Calculated properties

Q: What does HSE give for Ba4P2O (Cmce)?
A: The unit-cell volume (28 atoms) is 887.3 Å³.

Q: What does revPBE give for full-Heusler Co₂FeAl?
A: The unit-cell volume is 189.7 Å³ and the number of atoms in the cell is 16.

Q: What does PET-OMAD-S (machine-learned potential) give for HfTaTi₂N₄ (I4/mmm)?
A: The unit cell volume is 162.9 Å³, the number of formula units Z is 2 and the volume per atom is 10.18 Å³.

Task: estimate the r²SCAN+rVV10 result for BaHfAlP3 (Cmcm).
Answer: unit-cell volume 549.8 Å³ and number of formula units Z 4

Task: estimate the HSE result for SbAs₃O₆ (P4₃32).
Answer: cell volume 1538 Å³ and number of formula units Z 8

Q: What does HSE give for Cd2Mg2S3Se (Pmm2)?
A: The cell volume V is 199.1 Å³, the number of formula units Z is 1 and the volume per atom is 24.89 Å³.

Q: What does GGA-PBEsol give for MnSb (manganese antimonide) (P6₃/mmc)?
A: The unit cell volume (4 atoms) is 75.14 Å³.

Task: estimate the EAM (force field) result for Ti₄Cu₃ (P6/mmm).
Answer: cell volume (7 atoms) 105.1 Å³ and volume per atom 15.01 Å³